First-principles data

formula; symmetry; functional; result
Na5H7Se4O18; #2; r²SCAN shifted to the HSE06 gap; "n(589 nm) at 45° from the a axis 1.60; principal refractive index at 589 nm (38° from b) 1.62; n (λ = 589 nm, E at 8° to c) 1.63"
SbSe2; C2/m; a fit to the RPA's screening (on r²SCAN's bands); inverse screening radius 1.17 Å⁻¹
NbRhAs2; Pnma; DFT-r2SCAN; "arsenic 4p occupation number per atom 3.4; occupied As 4p band centre relative to E_F -4.17 eV"
BiFeO3(11-20) covered by Co2FeAl(110); -; r²SCAN+rVV10; "shortest distance across the interface 1.86 Å; interface dipole barrier 0.75 eV"
RbPdH3; P63/mmc; DFT-r2SCAN; "absorption cross section per particle volume (C_abs/V) for a small sphere immersed in water, 400 to 700 nm 38 μm²/μm³; absorption cross section per particle volume (C_abs/V) for a small sphere immersed in water, 700 to 1350 nm 0.82 μm²/μm³"
Tl2HgTcCl8; #2; r²SCAN+rVV10; "average QTAIM atomic volume of Tl 29.4 Å3; average QTAIM atomic volume of Hg 25.8 Å3; average QTAIM atomic volume of Tc 12.3 Å3; average QTAIM atomic volume of Cl 28.9 Å3"
Pd4C; #221; DFT-r2SCAN; "mass density 10.55 g/cm3; cohesion energy 4.55 eV per atom; Fermi-level density of states 0.675 per eV per atom"
MnFe4SiB2; #140; DFT-r2SCAN; "percent expansion of the a axis for 1% volume expansion 0.34; percent c-axis strain at 1% volumetric strain 0.33"